Calculated properties

| formula | symmetry | case | theory | remark | result |
|---|---|---|---|---|---|
| zircon dysprosium vanadate | - | - | DFT (r2SCAN) | - | ε(0) 11.0 |
| Mg2SiO4 (magnesium orthosilicate) | Cmc2_1, #36 | Si on the Mg site (Si_{Mg}), crystallographic site 4a located at 0, 0.36, 0.17 | r²SCAN with HSE06 band edges | further charges may be stable | luminescence band width at 300 K for capture of a hole by the defect with charge 0 0.95 eV |
| Rb2CoF4 | I4/mmm, #139 | - | r²SCAN+U | - | phonon contribution to the Helmholtz free energy (T = 50 K) 36 meV per atom; phonon contribution to the Helmholtz free energy (T = 100 K) 32 meV per atom; phonon contribution to the Helmholtz free energy (T = 200 K) 14 meV per atom; phonon contribution to the Helmholtz free energy (T = 298 K) -14 meV per atom; phonon contribution to the Helmholtz free energy (T = 600 K) -141 meV per atom; phonon contribution to the Helmholtz free energy (T = 1000 K) -369 meV per atom |
| Y3NS3 | Pnma | at 300 K | DFT (r2SCAN) | - | v_median of heat carriers along the axis of smallest κ 2.2 km s⁻¹; median heat-carrier lifetime in the least thermally conductive direction 15 ps |